Li3BS3 (lithium orthothioborate) (space group Pnma, no. 62); r2SCAN; me* (DOS) 2.8 m_0; conduction band effective density of states Nc at 300 K 1.1e+20 per cm³; energy separation to the next conduction band 0.00 eV; effective mass of a hole (m*h) 1.8 m_0; density of states effective mass of holes 3.4 m_0; effective DOS Nv (T = 300 K) 1.5e+20 per cm³
RbHI (space group C2/m, no. 12); r2SCAN+rVV10; me* (DOS) 0.89 m_0; conduction band effective density of states Nc at 300 K 2.1e+19 per cm³; energy separation to the next conduction band 0.86 eV; effective mass of a hole (m*h) 2.2 m_0; density of states effective mass of holes 2.7 m_0; effective DOS Nv (T = 300 K) 1.1e+20 per cm³